{"compound": "TiTaIrPtGe2", "space_group": "Pmc21, orthorhombic", "method": "HSE06 hybrid DFT", "magnetic moment [μB/formula unit]": 0.00}
{"compound": "HfNiGe", "space_group": "Pnma, orthorhombic", "method": "r2SCAN meta-GGA", "magnetic moment per formula unit [μB]": 0.00}
{"compound": "Co2AlS4", "space_group": "Fd-3m, cubic", "method": "DFT (PBEsol)", "magnetic moment [μB/formula unit]": 0.00}
{"compound": "rock-salt ZrSe", "method": "r2SCAN meta-GGA", "total spin moment [μB/formula unit]": 0.00}
{"compound": "Sr2VH6", "space_group": "Fm-3m", "method": "r2SCAN meta-GGA", "magnetic moment per formula unit [μB]": 0.00}
{"compound": "Cu5Al5SiO12", "space_group": "Pm", "method": "r²SCAN+U+rVV10", "total spin moment [μB per formula unit]": 0.00}
{"compound": "HfBe3B2", "space_group": "P6/mmm, hexagonal", "method": "DFT (PBE)", "net magnetic moment [μB per formula unit]": 0.00}
{"compound": "ε-FeSi", "method": "r2SCAN meta-GGA", "remark": "the magnetic order is undecided", "net magnetic moment [μB/formula unit]": 0.00}
{"compound": "C2SO4F4", "space_group": "P21/c, monoclinic", "method": "r²SCAN+rVV10", "magnetic moment [μB/formula unit]": 0.00}
{"compound": "CaY2CrO6", "space_group": "R-3, rhombohedral", "method": "LAK", "remark": "another spin order may be lower", "total spin moment [μB/formula unit]": 2.0}
{"compound": "Ir3Fe3Ni", "space_group": "Cmcm", "method": "r2SCAN meta-GGA", "remark": "doubtful", "magnetic moment per formula unit [μB]": 0.00}
{"compound": "AuBO3", "space_group": "C2/m, monoclinic", "method": "r2SCAN meta-GGA", "net moment per formula unit [μB]": 0.00}
{"compound": "Ti3Se4", "space_group": "C2/m, monoclinic", "method": "TM", "remark": "doubtful", "net magnetic moment per formula unit [μB]": 0.46}
{"compound": "W3Re", "space_group": "Fm-3m, cubic", "method": "DFT (PBEsol)", "net moment per formula unit [μB]": 0.00}
{"compound": "CuPdCl4", "space_group": "Pbam", "method": "r²SCAN+rVV10", "net magnetic moment [μB/formula unit]": 0.00}
{"compound": "YAg4Cd8", "space_group": "I4/mmm, tetragonal", "method": "r²SCAN+rVV10", "net magnetic moment per formula unit [μB]": 0.00}